First-principles data

Task: estimate the r²SCAN+rVV10 result for Nb5Al2C3 [R-3m].
Answer: net magnetic moment μ 0.00 Bohr magnetons per atom

Q: What does PBEsol give for the (110) facet of Ta5Mn4Fe [P4/mmm] (4.3 Å thin film) (remark: doubtful)?
A: The net magnetic moment μ is 0.24 Bohr magnetons per atom.

Task: estimate the r2SCAN result for Mn2Pd8S [Immm].
Answer: net magnetic moment μ 0.00 Bohr magnetons per atom

Task: estimate the r2SCAN result for double perovskite Ba2ScSbO6.
Answer: net magnetic moment μ 0.00 Bohr magnetons per atom

Task: estimate the r2SCAN result for PuAgSn [P63/mmc].
Answer: net magnetic moment μ 1.93 Bohr magnetons per atom

Q: What does PBEsol give for ScGe [Cmcm]?
A: The net magnetic moment μ is 0.00 Bohr magnetons per atom.

Q: What does r²SCAN+rVV10 give for InRuF6 [C2/m]?
A: The net magnetic moment μ is 0.00 Bohr magnetons per atom.

Q: What does r2SCAN give for Sc5NiRh4 [P4/mmm]?
A: The net magnetic moment μ is 0.00 Bohr magnetons per atom.

Task: estimate the r2SCAN result for MnNi2Al4 [R-3m].
Answer: net magnetic moment μ 0.00 Bohr magnetons per atom

Q: What does r²SCAN+U give for Li5Mn3(PO4)4 [Pm]?
A: The net magnetic moment μ is 0.50 Bohr magnetons per atom.

Q: What does PBEsol give for LaCoGe [P4/nmm] ((001) in-plane biaxial strain of -1.5%)?
A: The net magnetic moment μ is 0.10 Bohr magnetons per atom.

Task: estimate the r2SCAN result for HfMoP [P-62m].
Answer: net magnetic moment μ 0.00 Bohr magnetons per atom

Q: What does r2SCAN give for KCo4Sb12 [Im-3]?
A: The net magnetic moment μ is 0.06 Bohr magnetons per atom.

Task: estimate the r2SCAN result for Cs6PtGa4S10 [P-1].
Answer: net magnetic moment μ 0.00 Bohr magnetons per atom

Q: What does r²SCAN+rVV10 give for CaLa2I6 [C2/m]?
A: The net magnetic moment μ is 0.00 Bohr magnetons per atom.

Q: What does HSE06 give for NaLi2MoO4 [P-421m]?
A: The net magnetic moment μ is 0.12 Bohr magnetons per atom.